Ti₄AlSb in No. 12 / DFT-r2SCAN / net spin magnetic moment including spin–orbit interaction: 0.54 μB per formula unit
Ta₃V₇Si₆ in No. 189 / DFT-r2SCAN / net spin magnetic moment including spin–orbit interaction: 3.13 μB per formula unit